Computed values

Li3VO4 (lithium orthovanadate) (Pmn2_1)
functional: r2SCAN+rVV10
unit cell volume (Z = 2): 165.4 Å³

Ca2Mg3Au9 (C222)
functional: r²SCAN
unit cell volume: 544.9 Å³
number of formula units Z: 2

Mg3SbO (Pm-3m)
functional: r2SCAN+rVV10
unit cell volume (5 atoms): 84.15 Å³

HoNi4C4 (P42/nmc)
functional: PBE
unit cell volume: 171.5 Å³
number of atoms in the cell: 18